Simulation summary

r2SCAN, from the Fermi surface predicts that Sc2AsS (space group R-3m, no. 166) has a directionally averaged Drude plasma energy of 4.89 eV.
r2SCAN, from the Fermi surface predicts that Sc2Pt3Si2 (space group Pbam, no. 55) has a directionally averaged Drude plasma energy of 1.88 eV.
r2SCAN, from the Fermi surface gives Ti3NbC4 (space group Pm-3m, no. 221) a directionally averaged Drude plasma energy of 5.03 eV.
r2SCAN, from the Fermi surface gives Hf2ZnAl5 (space group Pbam, no. 55) a directionally averaged Drude plasma energy of 5.31 eV.